Simulation summary

## VI3 (C2/c)
HSE06 results
size of the largest magnetic moment inside any vanadium atomic sphere: 1.93 μ_B